## H1 Pd3 Tl1 (space group No. 221)
HSE06 + spin-orbit coupling results
intrinsic conductivity per unit relaxation time (σ/τ) at T = 300 K: 170 ×10¹⁸ per Ω m s
intrinsic conductivity per unit relaxation time (σ/τ) at T = 600 K: 170 ×10¹⁸ per Ω m s
intrinsic conductivity per unit relaxation time (σ/τ) at T = 900 K: 170 ×10¹⁸ per Ω m s

## Cd2 Hg1 Se1 Te2 (space group No. 36)
r²SCAN + spin-orbit coupling results
remark: The undoped crystal's own electrons and holes change the coefficient by 10 μV/K or more up to 10¹⁸ per cm³ at 600 K and up to 10¹⁹ at 900 K, and the second set's often at heavier doping and lower temperature too. Those values, of which some even have their sign reversed, hang on the gap, and on giving electrons and holes the same relaxation time. r2SCAN usually makes a gap too narrow. HSE06 gives these bands a gap of 0.78 eV
intrinsic conductivity per unit relaxation time (σ/τ) at T = 300 K: 0.00024 ×10¹⁸ per Ω m s
intrinsic conductivity per unit relaxation time (σ/τ) at T = 600 K: 0.046 ×10¹⁸ per Ω m s
intrinsic conductivity per unit relaxation time (σ/τ) at T = 900 K: 0.32 ×10¹⁸ per Ω m s

## Cd1 Mg1 Se1 Te1 (space group No. 24)
r²SCAN + spin-orbit coupling results
σa/τ (undoped, 900 K): 0.00018 ×10¹⁸ per Ω m s
σb/τ (undoped, 900 K): 0.00017 ×10¹⁸ per Ω m s
intrinsic c-axis conductivity per unit relaxation time (σc/τ) at T = 900 K: 0.00017 ×10¹⁸ per Ω m s

## Ge1 Hg1 Te1 (space group No. 156)
r²SCAN + spin-orbit coupling results
remark: The undoped crystal's own electrons and holes change the coefficient by 10 μV/K or more up to 10²¹ per cm³ at 300 K, up to 10²¹ at 600 K and up to 10²¹ at 900 K, and the second set's often at heavier doping and lower temperature too. Those values, of which some even have their sign reversed, hang on the overlap, and on giving electrons and holes the same relaxation time. r2SCAN can close a real gap. HSE06 gives these bands no gap
intrinsic conductivity per unit relaxation time (σ/τ) at T = 300 K: 290 ×10¹⁸ per Ω m s
intrinsic conductivity per unit relaxation time (σ/τ) at T = 600 K: 290 ×10¹⁸ per Ω m s
intrinsic conductivity per unit relaxation time (σ/τ) at T = 900 K: 290 ×10¹⁸ per Ω m s

## Cu1 In2 P1 Se2 (space group No. 119)
r²SCAN + spin-orbit coupling results
remark: The undoped crystal's own electrons and holes change the coefficient by 10 μV/K or more up to 10¹⁸ per cm³ at 300 K, up to 10¹⁹ at 600 K and up to 10²⁰ at 900 K, and the second set's often at heavier doping and lower temperature too. Those values, of which some even have their sign reversed, hang on the gap, and on giving electrons and holes the same relaxation time. r2SCAN usually makes a gap too narrow
intrinsic conductivity per unit relaxation time (σ/τ) at T = 600 K: 0.85 ×10¹⁸ per Ω m s
intrinsic conductivity per unit relaxation time (σ/τ) at T = 900 K: 2.1 ×10¹⁸ per Ω m s

## Ga2SbP (space group I-42d)
r²SCAN + spin-orbit coupling results
remark: The undoped crystal's own electrons and holes change the coefficient by 10 μV/K or more up to 10¹⁸ per cm³ at 900 K, and the second set's often at heavier doping and lower temperature too. Those values hang on the gap, and on giving electrons and holes the same relaxation time. r2SCAN usually makes a gap too narrow. HSE06 gives these bands a gap of 1.53 eV
intrinsic conductivity per unit relaxation time (σ/τ) at T = 600 K: 0.00013 ×10¹⁸ per Ω m s
intrinsic conductivity per unit relaxation time (σ/τ) at T = 900 K: 0.011 ×10¹⁸ per Ω m s

## Ag3 P1 Te4 (space group No. 31)
r²SCAN + spin-orbit coupling results
remark: The undoped crystal's own electrons and holes change the coefficient by 10 μV/K or more up to 10¹⁸ per cm³ at 300 K, up to 10¹⁹ at 600 K and up to 10²⁰ at 900 K, and the second set's often at heavier doping and lower temperature too. Those values hang on the gap, and on giving electrons and holes the same relaxation time. r2SCAN usually makes a gap too narrow. HSE06 gives these bands a gap of 0.52 eV
intrinsic c-axis conductivity per unit relaxation time (σc/τ) at T = 300 K: 0.055 ×10¹⁸ per Ω m s
intrinsic c-axis conductivity per unit relaxation time (σc/τ) at T = 600 K: 0.41 ×10¹⁸ per Ω m s
intrinsic c-axis conductivity per unit relaxation time (σc/τ) at T = 900 K: 1.3 ×10¹⁸ per Ω m s

## Cu1 In4 S8 Sb1 (space group No. 160)
r²SCAN + spin-orbit coupling results
remark: The undoped crystal's own electrons and holes change the coefficient by 10 μV/K or more up to 10²⁰ per cm³ at 300 K, up to 10²⁰ at 600 K and up to 10²¹ at 900 K, and the second set's often at heavier doping and lower temperature too. Those values, of which some even have their sign reversed, hang on the gap, and on giving electrons and holes the same relaxation time. r2SCAN usually makes a gap too narrow. HSE06 gives these bands a gap of 0.36 eV
σa/τ (undoped, 300 K): 1.3 ×10¹⁸ per Ω m s
σa/τ (undoped, 600 K): 3.8 ×10¹⁸ per Ω m s
σa/τ (undoped, 900 K): 6.6 ×10¹⁸ per Ω m s
intrinsic c-axis conductivity per unit relaxation time (σc/τ) at T = 300 K: 1.4 ×10¹⁸ per Ω m s
intrinsic c-axis conductivity per unit relaxation time (σc/τ) at T = 600 K: 4.4 ×10¹⁸ per Ω m s
intrinsic c-axis conductivity per unit relaxation time (σc/τ) at T = 900 K: 7.8 ×10¹⁸ per Ω m s

## β-Sr2GeN2
r²SCAN + spin-orbit coupling results
remark: The undoped crystal's own electrons and holes change the coefficient by 10 μV/K or more up to 10²⁰ per cm³ at 300 K, up to 10²⁰ at 600 K and up to 10²⁰ at 900 K, and the second set's often at heavier doping and lower temperature too. Those values, of which some even have their sign reversed, hang on the overlap, and on giving electrons and holes the same relaxation time. r2SCAN can close a real gap. HSE06 gives these bands a gap of 0.01 eV
intrinsic c-axis conductivity per unit relaxation time (σc/τ) at T = 600 K: 9.2 ×10¹⁸ per Ω m s
intrinsic c-axis conductivity per unit relaxation time (σc/τ) at T = 900 K: 11 ×10¹⁸ per Ω m s

## BaCuP (space group P63/mmc)
HSE06 + spin-orbit coupling results
intrinsic conductivity per unit relaxation time (σ/τ) at T = 300 K: 1.9 ×10¹⁸ per Ω m s
intrinsic conductivity per unit relaxation time (σ/τ) at T = 600 K: 5.0 ×10¹⁸ per Ω m s
intrinsic conductivity per unit relaxation time (σ/τ) at T = 900 K: 8.8 ×10¹⁸ per Ω m s

## Ba3 S5 Ti1 (space group No. 140)
r²SCAN + spin-orbit coupling results
σa/τ (undoped, 900 K): 0.00018 ×10¹⁸ per Ω m s
intrinsic c-axis conductivity per unit relaxation time (σc/τ) at T = 900 K: 0.00035 ×10¹⁸ per Ω m s

## wolframite-type indium vanadate (space group No. 13)
r²SCAN + spin-orbit coupling results
σ/τ (undoped, best-conducting axis, 900 K): 7.2e-05 ×10¹⁸ per Ω m s
relaxation-time-normalized conductivity at 900 K (undoped, second-highest principal value): 4.2e-05 ×10¹⁸ per Ω m s
lowest principal conductivity over scattering time at 900 K without doping: 3.3e-05 ×10¹⁸ per Ω m s